First-principles data

C$_{18}$H$_{18}$ClNOS in No. 2 by r²SCAN+rVV10 → ΔE$_{hull}$ 209 meV per atom, cohesive energy 4.89 eV atom⁻¹, density ρ 1.42 g/cm³
BGe$_5$N$_8$ in No. 1, far pair by WC (remark: doubtful: the moment doesn't fit the electron count, so bands are partly filled on this k-mesh) → total magnetic moment per cell 1.499 μ_B, maximum site-projected spin moment 0.323 μ_B
ordered SrPd$_2$Sn$_{1.5}$Ge$_{0.5}$ in No. 115, recoil-free γ-ray resonance absorption by tin-119 by r2SCAN meta-GGA → average isomer shift relative to CaSnO$_3$ or SnO$_2$ 1.87 mm/s
SrCrF$_5$ in No. 19 by r²SCAN+U → bulk modulus divided by modulus of rigidity 1.87, longitudinal elastic wave velocity (v$_l$) 3.96 km/s, transverse speed of sound 2.22 km/s, v$_m$ 2.47 km/s, T$_{Debye}$ 310 K, minimum lattice thermal conductivity 0.83 W/(m·K)